First-principles data

YAuO (yttrium gold oxide) (No. 129) was studied in r2SCAN meta-GGA (remark: metallic, and in good metals electrons carry most of the heat), where its ratio of bulk modulus to shear modulus equals 3.00, its longitudinal wave velocity equals 3.88 km s⁻¹, its transverse wave speed cT equals 1.86 km s⁻¹, its average sound speed v_avg equals 2.10 km s⁻¹, its Debye temperature (ΘD) equals 239 K and its κL,min equals 0.62 W/(m K). CdZn5O6 (cadmium zinc oxide) (No. 157) was studied in r2SCAN meta-GGA (remark: without LO-TO splitting), where its maximum zone-center phonon frequency (no LO-TO splitting) equals 564 cm^-1. C32H28Cl4CuN6O2 (No. 2) was studied in r²SCAN+rVV10, where its n(N 2p) per atom summed over filled states equals 3.0, its VBM-referenced center of mass of the occupied N 2p partial DOS equals -5.50 eV, its n(H 1s) per atom summed over filled states equals 0.7, its VBM-referenced center of mass of the occupied H 1s partial DOS equals -6.09 eV, its n(Cu 3d) per atom summed over filled states equals 9.3 and its VBM-referenced center of mass of the occupied Cu 3d partial DOS equals -2.25 eV. Ti3BiTe (titanium bismuth telluride) (No. 11) was studied in r2SCAN meta-GGA, where its shear modulus G equals 36 GPa and its modulus of elasticity equals 91 GPa.